DFT results

Crystal & Symmetry & System & Theory & Constant-volume heat capacity C$_{V}$ at 298 K (MLIP, harmonic approximation) [J/(mol K)] & lab value \\
\hline
RhSc$_{2}$O$_{5}$ & Pmn2$_{1}$ & - & PET-OMat, harmonic, at constant volume, on a structure that the potential relaxed and DFT didn't & 150.4 & - \\
Sr4CoN3 & I4/mmm & - & PET-OMat, harmonic, at constant volume, on a structure that the potential relaxed and DFT didn't & 177.6 & - \\
Si$_{2}$CN$_{4}$ & Cc & - & a learned potential, harmonic, at constant volume, without any electrons' part, on a structure that the potential relaxed and DFT didn't & 95.9 & - \\
AlIn$_{2}$AsSe$_{3}$ & Cm & - & a learned potential, harmonic, at constant volume, without any electrons' part, on a structure that the potential relaxed and DFT didn't & 162.4 & - \\
Nb5TcNi2B6 & Amm2 & element: Tc & a learned potential, harmonic, at constant volume, without any electrons' part, on a structure that the potential relaxed and DFT didn't & 267 & - \\
Ba2Cu2Se3 & P4212 & - & PET-MAD, harmonic, at constant volume, on a structure that the potential relaxed and DFT didn't & 168.7 & - \\
AgCoAs & P2$_{1}$/c & - & a learned potential, harmonic, at constant volume, without any electrons' part, on a structure that the potential relaxed and DFT didn't & 70.2 & - \\
Pt$_{2}$TiSc & P2$_{1}$/m & - & PET-MAD, harmonic, at constant volume, on a structure that the potential relaxed and DFT didn't & 94.4 & - \\
V$_{2}$GaInO$_{6}$ & C2/m & - & PET-OMat, harmonic, at constant volume, on a structure that the potential relaxed and DFT didn't & 191 & - \\
Ta$_{4}$Si$_{3}$ & I4/mcm & - & PET-MAD, harmonic, at constant volume, on a structure that the potential relaxed and DFT didn't & 156.1 & - \\
VMnKO$_{4}$ & R$\bar{3}$ & - & a learned potential, harmonic, at constant volume, on a structure that the potential relaxed and DFT didn't & 135.8 & - \\
V$_{2}$Ca$_{2}$O$_{7}$ & C2/m & - & a learned potential, harmonic, at constant volume, without any electrons' part, on a structure that the potential relaxed and DFT didn't & 204 & V2Ca2O7 (P-1): heat capacity 208.8 J/(mol K) (296.03 K) \\